{"formula": "RbPaI2Br8", "sg": "P-1", "xc": "r2SCAN+rVV10", "Vzz at the Rb nucleus [×10²¹ V/m²]": 1.98, "(Vxx − Vyy)/Vzz at the Rb site": 0.37, "magnitude of CQ(Rb) [MHz]": 6.39, "highest Rb NQR frequency [MHz]": 3.27, "Vzz at the Pa nucleus [×10²¹ V/m²]": 11.2, "(Vxx − Vyy)/Vzz at the Pa site": 0.28}
{"formula": "LaRuH₅", "sg": "P2₁/m, No. 11", "xc": "r2SCAN", "Vzz at the La nucleus [×10²¹ V/m²]": 4.07, "(Vxx − Vyy)/Vzz at the La site": 0.34, "magnitude of CQ(La) [MHz]": 20.3, "highest La NQR frequency [MHz]": 4.29, "Vzz at the Ru nucleus [×10²¹ V/m²]": -8.86, "(Vxx − Vyy)/Vzz at the Ru site": 0.37}
{"formula": "Sr₂RhIr₃Sb₄", "sg": "P-4m2, No. 115", "xc": "r2SCAN", "Vzz at the Sr nucleus [×10²¹ V/m²]": 1.41, "(Vxx − Vyy)/Vzz at the Sr site": 0.50, "magnitude of CQ(Sr) [MHz]": 10.4, "highest Sr NQR frequency [MHz]": 1.70, "(Vxx − Vyy)/Vzz at the Rh site": 0.00}
{"formula": "Ca2Ir4GaGe3", "sg": "P-4m2", "xc": "r2SCAN", "Vzz at the Ca nucleus [×10²¹ V/m²]": 0.86, "(Vxx − Vyy)/Vzz at the Ca site": 0.14, "magnitude of CQ(Ca) [MHz]": 0.845, "highest Ca NQR frequency [MHz]": 0.181, "Vzz at the Ga nucleus [×10²¹ V/m²]": -2.30, "(Vxx − Vyy)/Vzz at the Ga site": 0.00}
{"formula": "NiHf2N2", "sg": "I4/mmm", "xc": "r2SCAN", "Vzz at the Ni nucleus [×10²¹ V/m²]": 3.26, "(Vxx − Vyy)/Vzz at the Ni site": 0.00, "magnitude of CQ(Ni) [MHz]": 12.8, "highest Ni NQR frequency [MHz]": 6.39, "Vzz at the Hf nucleus [×10²¹ V/m²]": 8.67, "(Vxx − Vyy)/Vzz at the Hf site": 0.00}
{"formula": "Y2Ni2Pt5Cu", "sg": "P4/mbm", "xc": "r2SCAN", "Vzz at the Y nucleus [×10²¹ V/m²]": -3.30, "(Vxx − Vyy)/Vzz at the Y site": 0.61, "Vzz at the Ni nucleus [×10²¹ V/m²]": 0.49, "magnitude of CQ(Ni) [MHz]": 1.94, "highest Ni NQR frequency [MHz]": 1.06}
{"formula": "La₂RhSi₂", "sg": "C2/m, No. 12", "xc": "r2SCAN", "Vzz at the Rh nucleus [×10²¹ V/m²]": 15.6, "(Vxx − Vyy)/Vzz at the Rh site": 0.13}
{"formula": "Ti2Fe2CoRhAl2", "sg": "P-4m2", "xc": "r2SCAN", "Vzz at the Ti nucleus [×10²¹ V/m²]": 0.61, "(Vxx − Vyy)/Vzz at the Ti site": 0.93, "magnitude of CQ(Ti) [MHz]": 3.63, "highest Ti NQR frequency [MHz]": 0.705, "Vzz at the Co nucleus [×10²¹ V/m²]": -0.58, "(Vxx − Vyy)/Vzz at the Co site": 0.00}
{"formula": "ordered TiGe₀.₅Si₀.₅", "sg": "Amm2, No. 38", "xc": "r2SCAN", "Vzz at the Ge nucleus [×10²¹ V/m²]": -4.02, "(Vxx − Vyy)/Vzz at the Ge site": 0.26, "magnitude of CQ(Ge) [MHz]": 19.0, "highest Ge NQR frequency [MHz]": 3.15, "Vzz at the Si nucleus [×10²¹ V/m²]": -1.71, "(Vxx − Vyy)/Vzz at the Si site": 0.29}
{"formula": "beta-Ta₃Ge", "xc": "r2SCAN", "Vzz at the Ge nucleus [×10²¹ V/m²]": 4.92, "(Vxx − Vyy)/Vzz at the Ge site": 0.24, "magnitude of CQ(Ge) [MHz]": 23.3, "highest Ge NQR frequency [MHz]": 3.87}
{"formula": "ScZr₃Ir₄", "sg": "Pmmm, No. 47", "xc": "r2SCAN", "Vzz at the Sc nucleus [×10²¹ V/m²]": -0.65, "(Vxx − Vyy)/Vzz at the Sc site": 0.51, "magnitude of CQ(Sc) [MHz]": 3.46, "highest Sc NQR frequency [MHz]": 0.723}
{"formula": "AlSiO3", "sg": "P-31m", "xc": "r2SCAN", "Vzz at the Al nucleus [×10²¹ V/m²]": 0.21, "(Vxx − Vyy)/Vzz at the Al site": 0.00, "magnitude of CQ(Al) [MHz]": 0.754, "highest Al NQR frequency [MHz]": 0.226, "Vzz at the Si nucleus [×10²¹ V/m²]": -4.04, "(Vxx − Vyy)/Vzz at the Si site": 0.00}